Co3InB (space group Pm-3m) / r2SCAN / mean Bader charge on cobalt atoms: -0.01 e / mean Bader charge on indium atoms: 0.57 e / mean Bader charge on boron atoms: -0.53 e
Fe4TiSc (space group F-43m, No. 216) / r2SCAN / mean Bader charge on scandium atoms: 1.46 e / mean Bader charge on titanium atoms: 1.17 e / mean Bader charge on iron atoms: -0.66 e
RuTiZr (space group Cmcm, No. 63) / r2SCAN / mean Bader charge on zirconium atoms: 1.19 e / mean Bader charge on titanium atoms: 0.71 e / mean Bader charge on ruthenium atoms: -1.91 e
SrRh6SiBi3 (space group P-6m2, No. 187) / r2SCAN / mean Bader charge on strontium atoms: 1.34 e / mean Bader charge on rhodium atoms: -0.43 e / mean Bader charge on silicon atoms: 0.89 e / mean Bader charge on bismuth atoms: 0.13 e